Computed values

Compound & Symmetry & Case & Functional & Result \\
\hline
AsFO & No. 14 & - & r2SCAN+rVV10 & electron occupation of the 2p subshell per fluorine atom 5.6; occupied F 2p band center relative to the valence band maximum -4.00 eV \\
Ca₂HfSe₄ & No. 11 & - & PET-OMat-S (machine-learned potential) & volume 29.1 Å^3/atom \\
PdGaCrO6 & P42nm & at 600 K & DFT (r2SCAN) & phonon frequency below which 50% of the heat is carried for a grain size of 100 nm 112 cm⁻¹; phonon frequency below which 90% of the heat is carried for a grain size of 100 nm 253 cm⁻¹ \\
GeO₈Y₄ & No. 62 & substitutional cerium on the yttrium site (Ce_Y), direct coordinates 0.02 0.25 0.03, Wyckoff symbol 4c & r2SCAN with HSE06 band edges & zero-phonon line (ZPL) for hole capture at q = 0 3.43 eV; reorganization energy for hole capture by the q = 0 defect 0.94 eV; average phonon energy ⟨ħω⟩ for hole trapping at a defect of charge 0 65 meV; lower bound to the Huang-Rhys S factor for hole capture at a centre in charge state 0 14.4; classical hole capture barrier (q = 0) 1.65 eV; emission peak energy for radiative hole capture in charge state 0 2.49 eV \\
Ca2TiWO6 & P-1 & - & r2SCAN+U shifted to the HSE06 gap & calculated absorption edge offset above Eg 1.09 eV; optical absorption edge at 10 μm⁻¹ (direct transitions only) 1.66 eV; α_direct at λ = 589 nm 27 per μm; theoretical maximum power conversion efficiency of a 0.5 μm thick solar cell from direct absorption 1.8 % \\
BCrV & No. 63 & - & DFT (r2SCAN) & volume 10.2 Å^3/atom \\
SrPdIn2 & Cmcm & - & DFT (r2SCAN) & shear modulus G 26.2 GPa; tensile modulus 67.4 GPa; transverse contraction ratio 0.28; ρ 7.12 g/cc; bulk modulus of elasticity 48.4 GPa; universal anisotropy factor AU 0.86 \\
Cd₄Hg₂S₃SeTe₂ & No. 8 & - & DFT (r2SCAN) & ΔHf -0.51 eV/atom \\